Calculated properties

Q: What does r2SCAN give for ThRb2F7 (#15)?
A: The total spin moment M<sub>spin</sub> with spin–orbit coupling (SOC) is 1.00 μB per formula unit.

Task: estimate the optB86b-vdW result for ScSb (No. 123).
Answer: D(E) averaged from about 0.2 eV below to about 0.2 eV above E<sub>F</sub> 1.336 states/eV per atom and average v<sub>F</sub> 2.942 10⁵ m/s

Task: estimate the r2SCAN result for MgRh<sub>2</sub>In<sub>2</sub> (No. 127).
Answer: reflectance at a wavelength of 450 nm 40 %, reflectance at a wavelength of 550 nm 49 %, reflectance at a wavelength of 633 nm 50 % and reflectance at a wavelength of 650 nm 51 %

Q: What does r2SCAN give for Mn<sub>2</sub>Ni<sub>4</sub>Al<sub>3</sub> (No. 139)?
A: The density is 6.43 g cm⁻³, the E<sub>compound</sub> − E<sub>competing</sub> phases is 23 meV atom⁻¹, the E<sub>coh</sub> per atom is 4.49 eV/atom and the DOS at the Fermi level is 0.49 per eV per atom.

Task: estimate the r2SCAN result for Li<sub>2</sub>GaBO<sub>4</sub> (No. 82).
Answer: size of the B NMR quadrupolar coupling C<sub>Q</sub> 0.025 MHz, highest ν<sub>NQR</sub>(B) 0.012 MHz, EFG V<sub>zz</sub> (O) 8.10 ×10²¹ V/m², (V<sub>xx</sub> − V<sub>yy</sub>)/V<sub>zz</sub> at the O site 0.69, size of the O NMR quadrupolar coupling C<sub>Q</sub> 5.02 MHz and highest ν<sub>NQR</sub>(O) 1.40 MHz

Q: What does HSE06, as a correction to r2SCAN+rVV10 give for the (110) ZnIn<sub>2</sub>GeN<sub>4</sub> surface (No. 121) (remark: from the mean of two faces 0.9 eV apart)?
A: The surface HSE06 ionisation potential (IP) is 6.18 eV and the EA (HSE06, most stable surface) is 4.49 eV.

Q: What does r2SCAN + SOC give for Ti<sub>6</sub>Co<sub>5</sub>Pt (No. 71)?
A: The spin magnetization is 0.42 T.

Task: estimate the r2SCAN+rVV10 result for C2H5Cu2N5O5S (P21/c).
Answer: elastic constant C<sub>46</sub> -3.6 GPa